With DFT-HSE06, we obtain for K₂ZrB₂O₆ [R-3m] a volume of the unit cell (hexagonal axes, 33 atoms) of 431.0 Å³ and a volume per atom of 13.06 Å³.

Calculations on GaY₈Te₄Se₃ [R-3m] with r2SCAN+rVV10 yield a volume of the unit cell (hexagonal axes, Z = 3) of 1278 Å³ and a volume per atom of 26.63 Å³.

Calculations on NiBiIO₆ [P-31c] with DFT-r2SCAN yield a volume of the unit cell of 231.7 Å³, a number of formula units Z of 2 and a volume per atom of 12.87 Å³.

With r2SCAN+rVV10, we obtain for K3Cu2PuCl9 [C2/m] a volume of the unit cell (30 atoms) of 771.0 Å³.

Calculations on In₃Ag [P4/mmm] with DFT-PBE yield a volume of the unit cell (Z = 1) of 97.09 Å³.

With DFT-r2SCAN, we obtain for Al₅Au₅La₂ [Pmmm] a volume of the unit cell of 237.4 Å³ and a number of atoms in the cell of 12.

With r2SCANh, we obtain for SnLi₄O₄ [P-43m] a volume of the unit cell of 89.82 Å³, a number of atoms in the cell of 9 and a volume per atom of 9.980 Å³.

Calculations on Zn₃CdTeSe₃ [Pm] with Stillinger-Weber (force field) yield a volume of the unit cell of 203.0 Å³ and a number of atoms in the cell of 8.

With r2SCAN+D3, we obtain for Hg₃AsS₄Cl [P6₃mc] a volume of the unit cell of 435.6 Å³, a number of atoms in the cell of 18 and a volume per atom of 24.20 Å³.

With DFT-PBE, we obtain for V [Im-3m] a volume of the unit cell (2 atoms) of 26.90 Å³.

Calculations on Au₃Ag₂La₂ [Cmcm] with DFT-r2SCAN yield a volume of the unit cell (28 atoms) of 666.7 Å³.

With r2SCAN+rVV10, we obtain for InKP₂ [P-42₁m] a volume of the unit cell of 237.5 Å³ and a number of atoms in the cell of 8.